{"formula": "YNi4Zn", "sg": "F-43m", "xc": "r2SCAN meta-GGA", "energy above the convex hull [meV/atom]": 16, "atomisation energy per atom [eV atom⁻¹]": 4.37, "DOS at the Fermi level [per eV per atom]": 0.62, "bare Sommerfeld coefficient [mJ/(mol K²)]": 8.70, "mass density [g cm⁻³]": 8.05}
{"formula": "SnPd12Sb3", "sg": "P4/mmm, No. 123", "xc": "r2SCAN meta-GGA", "energy above the convex hull [meV/atom]": 55, "atomisation energy per atom [eV atom⁻¹]": 4.15, "DOS at the Fermi level [per eV per atom]": 0.64, "bare Sommerfeld coefficient [mJ/(mol K²)]": 24.0, "mass density [g cm⁻³]": 11.28, "ΔE_f with SOC [eV atom⁻¹]": -0.383}
{"formula": "MnCuP2Se6", "sg": "C2, No. 5", "xc": "r²SCAN+rVV10", "energy above the convex hull [meV/atom]": 3, "atomisation energy per atom [eV atom⁻¹]": 3.40, "DOS at the Fermi level [per eV per atom]": 0.33, "bare Sommerfeld coefficient [mJ/(mol K²)]": 7.7, "mass density [g cm⁻³]": 4.80}
{"formula": "Pd4La2AsP3", "sg": "P-4m2, No. 115", "xc": "r2SCAN meta-GGA", "energy above the convex hull [meV/atom]": 45, "atomisation energy per atom [eV atom⁻¹]": 4.77, "DOS at the Fermi level [per eV per atom]": 0.29, "bare Sommerfeld coefficient [mJ/(mol K²)]": 6.9, "mass density [g cm⁻³]": 7.85}
{"formula": "CrWV2", "sg": "Immm, No. 71", "xc": "r2SCAN meta-GGA", "energy above the convex hull [meV/atom]": 54, "atomisation energy per atom [eV atom⁻¹]": 5.19, "DOS at the Fermi level [per eV per atom]": 0.97, "bare Sommerfeld coefficient [mJ/(mol K²)]": 9.12, "mass density [g cm⁻³]": 10.49, "ΔE_f with SOC [eV atom⁻¹]": 0.012}
{"formula": "BaNiScSe3", "sg": "C2/m", "xc": "r2SCAN meta-GGA", "energy above the convex hull [meV/atom]": 40, "atomisation energy per atom [eV atom⁻¹]": 4.71, "DOS at the Fermi level [per eV per atom]": 0.23, "bare Sommerfeld coefficient [mJ/(mol K²)]": 3.30, "mass density [g cm⁻³]": 5.54}
{"formula": "TiYLa", "sg": "P4/nmm, No. 129", "xc": "r2SCAN meta-GGA", "energy above the convex hull [meV/atom]": 96, "atomisation energy per atom [eV atom⁻¹]": 4.15, "DOS at the Fermi level [per eV per atom]": 1.05, "bare Sommerfeld coefficient [mJ/(mol K²)]": 7.44, "mass density [g cm⁻³]": 5.20}
{"formula": "In3PtNb12", "sg": "Pmmm, No. 47", "xc": "r2SCAN meta-GGA", "energy above the convex hull [meV/atom]": 22, "atomisation energy per atom [eV atom⁻¹]": 5.79, "DOS at the Fermi level [per eV per atom]": 1.14, "bare Sommerfeld coefficient [mJ/(mol K²)]": 43.2, "mass density [g cm⁻³]": 9.38, "ΔE_f with SOC [eV atom⁻¹]": -0.166}